First-principles data

With r²SCAN, we obtain for AgMnCr4S8 in F-43m a CIELAB lightness L* of 63, a redness (a*) of 0.00, a CIELAB yellow-blue coordinate b* of 0.00 and a CIE 1976 a,b chroma of 0.00.

Calculations on HfSi5Mo2Ru4 in I4/mmm with GGA-PBEsol yield an electronic DOS in a window of about ±0.4 eV centered on the Fermi energy of 0.506 states/eV per atom, a Voigt–Reuss–Hill shear modulus of 97.58 GPa, a Young's modulus (Voigt–Reuss–Hill average) of 259.1 GPa, a second-order elastic constant C11 of 376.8 GPa, a second-order elastic constant C12 of 193.3 GPa and a second-order elastic constant C13 of 181.3 GPa.

With GGA-PBEsol, we obtain for the (0001) surface plane of FeCu2Al4 in R-3m (13.2 Å film) a calculated bandgap of 0.00 eV.

With r²SCAN, we obtain for Ba2ScSbO6 in Fm-3m (temperature: 300) a largest principal value of the r2SCAN BTE lattice thermal conductivity tensor at 300 K of 9.28 W/m·K, an isotropic average of the lattice thermal conductivity tensor at 300 K without isotopic disorder (phonon Boltzmann equation, r2SCAN meta-GGA) of 9.33 W/m·K, a proportion of heat-carrying phonon scattering due to four-phonon interactions in an r2SCAN BTE calculation at 300 K of 7.0 %, a κ-weighted median phonon MFP (r2SCAN, BTE, 300 K) of 63.8 nm, an a-axis lattice thermal conductivity at 300 K (r2SCAN, phonon BTE) of 9.28 W/m·K and a BTE-calculated b-direction phonon thermal conductivity κph at 300 K in r2SCAN of 9.28 W/m·K.

Calculations on Sc5Co2Ir in I4/mcm with r²SCAN yield a bulk modulus B0 of 98 GPa.

Calculations on the B_C defect (site 1 of 3) in Nb6C3N in R3 (1 in 12) with r²SCAN+SOC yield an energy of substitution of 0.51 eV.

With r²SCAN with HSE06 band edges, we obtain for NbGe2 on diamond(110) (remark: this method failed its lab check) an n-type SBH of 4.30 eV and a p-type SBH of 1.00 eV.

With r²SCAN + spin-orbit coupling, we obtain for Cu3AsSe2S2 in C2 (remark: The undoped crystal's own electrons and holes change the coefficient by 10 μV/K or more up to 10²¹ per cm³ at 300 K, up to 10²¹ at 600 K and up to 10²¹ at 900 K, and the second set's often at heavier doping and lower temperature too. Those values hang on the overlap, and on giving electrons and holes the same relaxation time. r2SCAN can close a real gap. HSE06 gives these bands a gap of 0.21 eV) an intrinsic σ/τ along the most conductive axis at 300 K of 31 ×10¹⁸ per Ω m s, an intrinsic σ/τ along the most conductive axis at 600 K of 35 ×10¹⁸ per Ω m s, an intrinsic σ/τ along the most conductive axis at 900 K of 43 ×10¹⁸ per Ω m s, an undoped σ/τ along the second-best conducting axis at 300 K of 30 ×10¹⁸ per Ω m s, an undoped σ/τ along the second-best conducting axis at 600 K of 35 ×10¹⁸ per Ω m s and an undoped σ/τ along the second-best conducting axis at 900 K of 43 ×10¹⁸ per Ω m s.

Calculations on MgPtTeO6 in P42nm with r²SCAN yield a bulk modulus B0 of 199 GPa.

Calculations on the W_Hf-V_Zr complex in ordered Hf0.5Zr0.5O2 in Pc (an ordered alloy) with PBE0 (remark: some electrons of W_Hf–v_Zr(-7) may be the host's own; W_Hf–v_Zr(-7) may not be converged; some electrons of W_Hf(-3) may be the host's own; v_Zr can rearrange into a lower defect; a level of W_Hf–v_Zr may be missing) yield an Eb (W_Hf^3- + V_Zr^4- -> (W_Hf-V_Zr)^7-, positive means attraction) of -1.19 eV.

With r²SCAN+rVV10, we obtain for Mo5Si3 (101) (I4/mcm) on top of Cu3Sn (100) (Pmmn) an ideal work of separation (W_sep) of 3.03 J/m^2, a shortest interfacial contact distance of 2.42 Å and a Φ(Mo5Si3) − Φ(Cu3Sn) of -0.18 eV.

Calculations on BaAl2As2 in P21/c with r²SCAN+rVV10 yield an effective mass of electrons of 0.54 m0.

With r²SCAN+U, we obtain for MoP3O9 in Cc a formation energy relative to the convex hull of 0.0 meV atom⁻¹ and a D_calc of 3.24 g cm⁻³.

With r²SCAN, we obtain for Co2Ge3 in C2/c a Co 3d partial density of states at the Fermi level per eV per Co atom of 0.56, a Ge 4s partial density of states at the Fermi level per eV per Ge atom of 0.027 and a Ge 4p partial density of states at the Fermi level per eV per Ge atom of 0.16.

With DD-RSH-CAM, we obtain for O vacancy in DyOF in R-3m (remark: further charges may be stable; 4f levels left out) a (1+/2+) defect level above the top of the valence band of 5.67 eV, a (1+/2+) defect level below the bottom of the conduction band of 2.82 eV, a (0/1+) defect level above the top of the valence band of 5.98 eV, a (0/1+) defect level below the bottom of the conduction band of 2.51 eV, a (1−/0) defect level above the top of the valence band of 7.23 eV and a (1−/0) defect level below the bottom of the conduction band of 1.26 eV.

Calculations on Ga4AlAsSb4 in Imm2 with r²SCAN yield a cell length a of 4.284 Å, a unit-cell edge length b of 4.285 Å and a unit-cell edge length c of 30.19 Å.

With r²SCAN, we obtain for SrSeO3 in P21/c a static relative permittivity of 8.1.

Calculations on K2Mg3H8 in C2/m with r²SCAN yield an effective mass of electrons of 0.56 m0.

With r²SCAN, we obtain for Li4Sm3Ge4 in Immm a vibrational free energy at 50 K of 40 meV atom⁻¹, a vibrational free energy at 100 K of 36 meV atom⁻¹, a vibrational free energy at 200 K of 19 meV atom⁻¹, a vibrational free energy at 298 K of -8 meV atom⁻¹, a vibrational free energy at 600 K of -132 meV atom⁻¹ and a vibrational free energy at 1000 K of -355 meV atom⁻¹.

With r²SCAN+U, we obtain for MnPtF6 in R-3 (at 300 K) an a-axis lattice thermal conductivity of a single 100 nm grain of 4.3 W/m·K, a κL ∥ b (within one 100 nm grain) of 4.3 W/m·K and a single-grain lattice thermal conductivity κl (c axis, 100 nm grain) of 6.2 W/m·K.

Calculations on Rb3Cu2NiF9 in C2 with r²SCAN+U yield a total magnetic moment per atom of 0.00 μB/atom.

With r²SCANh, we obtain for ScY2N3 in Immm a calculated bandgap of 1.01 eV.

With r²SCAN, we obtain for Na2TiO3 in C2/c (remark: without LO-TO splitting) an ω_max(Γ) of 797 cm^-1.

With GGA-PBEsol, we obtain for Mg5AgIn4 in P4/mmm a second-order elastic constant C33 of 55.74 GPa, a second-order elastic constant C44 of 15.89 GPa, a ν_VRH of 0.393, a longitudinal wave speed cL in a polycrystal of 3.439 km s⁻¹, a polycrystalline transverse sound velocity of 1.446 km s⁻¹ and a Debye temperature from elastic constants of 174.9 K.